DFT results

compound & symmetry & functional & remark & result \\
\hline
hafnium nickel germanide (HfNi$_{6}$Ge$_{6}$) & No. 191 & PBEsol & - & unit cell volume (Z = 1) 169.9 Å³; volume per atom 13.07 Å³ \\
tantalum tungsten boride (TaWB$_{3}$) & No. 63 & PBE & - & unit cell volume 194.6 Å³; number of atoms in the cell 20; volume per atom 9.730 Å³ \\
Hf2CTe & P63/mmc & OFR2 & - & unit cell volume (8 atoms) 137.7 Å³ \\
ordered BaSi$_{0.5}$Ge$_{1.5}$ & No. 44 & SOGGA & - & unit cell volume 313.3 Å³; number of atoms in the cell 12 \\
SnMg$_{2}$SiO$_{6}$ & No. 146 & MACE-MPA-0 (machine-learned potential) & - & unit-cell volume (hexagonal axes) 310.5 Å³; number of formula units Z 3; volume per atom 10.35 Å³ \\
PdFe intermetallic & No. 187 & PBEsol & - & volume of the unit cell (2 atoms) 26.45 Å³; volume per atom 13.23 Å³ \\
indium gallium phosphide (In$_{2}$GaP$_{3}$) & No. 9 & MACE-MPA-0 (machine-learned potential) & - & volume of the conventional unit cell 592.8 Å³; number of formula units Z 4 \\
wurtzite ZnS & - & PBE & - & unit cell volume (Z = 2) 80.81 Å³; volume per atom 20.20 Å³ \\
BiPbSbB$_{2}$O$_{7}$ & No. 146 & PBEsol & - & unit-cell volume (hexagonal axes) 483.0 Å³; number of formula units Z 3 \\
elpasolite InNaK$_{2}$F$_{6}$ & - & LDA+SOC & - & conventional cell volume 584.5 Å³; number of atoms in the cell 40 \\
In & No. 220 & LDA & - & unit cell volume (12 atoms) 299.6 Å³ \\
GaB$_{4}$AsSb$_{4}$ & No. 160 & PET-OMAD-S (machine-learned potential) & - & unit cell volume (hexagonal axes, Z = 3) 562.0 Å³; volume per atom 18.73 Å³ \\
titanium gallium boride (Ti$_{3}$GaB) & No. 221 & r2SCAN & - & volume of the conventional unit cell (Z = 1) 75.85 Å³ \\
Ti$_{2}$MoCu intermetallic & No. 123 & rev-vdW-DF2 & - & volume of the unit cell (4 atoms) 60.03 Å³ \\
TiNi$_{3}$Al$_{2}$ intermetallic & No. 164 & r²SCAN+rVV10 & - & volume of the unit cell (Z = 2) 146.0 Å³ \\
strontium tin titanium oxide (Sr$_{2}$SnTiO$_{6}$) & No. 99 & rigid-ion Morse (force field) & doubtful & volume of the unit cell (10 atoms) 127.5 Å³ \\
yttrium scandium indium nitride (Y$_{2}$ScInN$_{4}$) & No. 47 & SevenNet-0 (machine-learned potential) & - & unit-cell volume 109.6 Å³; number of formula units Z 1 \\
Cd$_{6}$SSe$_{5}$ & No. 156 & LDA & - & unit-cell volume 316.2 Å³; number of atoms in the cell 12 \\
scandium aluminum nitride (ScAl$_{2}$N$_{3}$) & No. 156 & PET-OMAD-S (machine-learned potential) & - & conventional cell volume 70.13 Å³; number of formula units Z 1 \\
HfZrAg intermetallic & No. 107 & r2SCAN & - & conventional cell volume 125.3 Å³; number of atoms in the cell 6 \\
NiVTe2 & Pmna & r²SCAN+rVV10 & - & unit-cell volume 350.2 Å³; number of formula units Z 4 \\
YLaH$_{2}$I$_{4}$ & No. 187 & r²SCAN+rVV10 & - & unit cell volume 225.9 Å³; number of formula units Z 1 \\
lanthanum iron silicide (LaFeSi) & No. 129 & r2SCAN & - & unit cell volume 120.6 Å³; number of formula units Z 2 \\
Ti$_{3}$AuAl$_{2}$ intermetallic & No. 123 & MACE-MPA-0 (machine-learned potential) & - & unit cell volume (Z = 1) 98.88 Å³; volume per atom 16.48 Å³ \\
Fe2PtNi & Pmm2 & EAM (force field) & - & volume of the conventional unit cell 140.9 Å³; number of formula units Z 3 \\
NbPtS2Se2 & Pm & r²SCAN+D3(BJ) & - & unit cell volume (6 atoms) 123.7 Å³ \\
SrScIr$_{2}$Ga$_{2}$ intermetallic & No. 164 & optB88-vdW & - & volume of the conventional unit cell 123.1 Å³; number of atoms in the cell 6 \\
t-AlF$_{3}$ & - & r2SCAN & - & cell volume V (64 atoms) 747.5 Å³; volume per atom 11.68 Å³ \\
Heusler AlZrPd$_{2}$ & No. 225 & revPBE+D3 & - & unit-cell volume (Z = 4) 255.7 Å³ \\
ordered Sc$_{0.2}$Ga$_{0.8}$N & No. 36 & r2SCAN & - & cell volume V (40 atoms) 476.4 Å³; volume per atom 11.91 Å³ \\
WInO4 & P21/c & r²SCAN+rVV10 & - & cell volume 143.6 Å³; number of formula units Z 2; volume per atom 11.97 Å³ \\
HfScCu intermetallic & No. 129 & r2SCAN & - & volume of the unit cell 115.0 Å³; number of atoms in the cell 6 \\